formula & symmetry & method & remark & net moment [μB/atom] \\
\hline
rhombohedral Cr₂O₃ & R32 & r²SCAN+U & - & 0.00 \\
Sr4Cu3ScO8 & P4/mnc & r²SCAN & - & 0.00 \\
KBaBiF6 & P3 & HSE06 & - & 0.00 \\
Th4PdZn & I422 & r²SCAN & - & 0.00 \\
NaVO3 & R-3c & r²SCAN & - & 0.00 \\
ErZnF5 & Immm & PBEsol & 4f moments left out & 0.00 \\
orthorhombic Li₂MnSe₂ & Pmn2₁ & r²SCAN+rVV10 & - & 0.00 \\
rhombohedral La₆WO₁₂ & R-3 & r²SCAN & - & 0.00 \\
tetragonal Al₄Sb₃As & I-42m & r²SCAN+rVV10 & - & 0.00 \\
SrMgTl2 & Fm-3m & PBEsol & - & 0.00 \\
BaNdO(BO3) & P-62m & r²SCAN & 4f moments left out & 0.00 \\
tetragonal YAu₂ & I4/mmm & r²SCAN & - & 0.00 \\
IrI3 & C2/m & r²SCAN+rVV10 & - & 0.00 \\
hexagonal Lu₂PbC & P6₃/mmc & r²SCAN+rVV10 & - & 0.00 \\
La2Mg2S5 & Cmc21 & PBE & - & 0.00 \\
K2Ag2Cl & P4/mmm & vdW-DF3-opt2 & - & 0.00 \\
orthorhombic Cd₃MnSe₄ & Pmn2₁ & r²SCAN & - & 0.00 \\
orthorhombic CuSbOS & Pmn2₁ & HSE06 & - & 0.00 \\
KFeSe2 & C2/c & r²SCAN+rVV10 & - & 0.00 \\
hexagonal SrZn₂ & P6₃/mmc & r²SCAN & - & 0.00 \\
B19 VPt & - & r²SCAN+rVV10 & - & 0.00 \\
tetragonal AgTi & I4₁/amd & PBEsol & - & 0.68 \\
orthorhombic TaNbO₅ & Pmn2₁ & PBE+D3 & - & 0.00 \\
orthorhombic ReO₃Br & Pmn2₁ & r²SCAN+rVV10 & - & 0.00 \\